Calculated properties

With HSE06 hybrid DFT, we obtain for Ba2CeCu2S5 (C2/m) a calculated E_g (direct) of 1.57 eV, a calculated energy gap including spin-orbit interaction of 1.19 eV and a calculated smallest direct gap including spin–orbit coupling (SOC) of 1.45 eV.
Calculations on CuSn2TeS3 (R-3m) with HSE06 hybrid DFT yield a calculated E_g (direct) of 1.00 eV, a calculated energy gap including spin-orbit interaction of 0.46 eV and a calculated smallest direct gap including spin–orbit coupling (SOC) of 0.96 eV.